Computed values

## CdCl2 (P-4m2)
LDA results
unit cell volume (3 atoms): 76.66 Å³

## SrNi3 (R-3m)
SevenNet-0 (machine-learned potential) results
unit cell volume (hexagonal axes, 12 atoms): 218.7 Å³

## NiAs-type BaO (P6₃/mmc)
CHGNet 0.3.0+D3(BJ) (machine-learned potential) results
unit cell volume: 84.28 Å³
number of atoms in the cell: 4

## Cs₄F₃Br (Pmmm)
r²SCAN results
unit cell volume: 266.4 Å³
number of atoms in the cell: 8

## GaB₂Al₃N₆ (P31m)
PET-OMat-S (machine-learned potential) results
unit cell volume: 109.1 Å³
number of formula units Z: 1

## MgAgCl3 (R-3)
r²SCAN results
unit cell volume (hexagonal axes): 665.7 Å³
number of formula units Z: 6

## TiPtAuZn (I4̄m2)
vdW-DF results
unit cell volume (8 atoms): 133.3 Å³
volume per atom: 16.66 Å³

## Zn₆Sb₃As (R3̄m)
PBEsol results
unit cell volume (hexagonal axes): 693.2 Å³
number of atoms in the cell: 30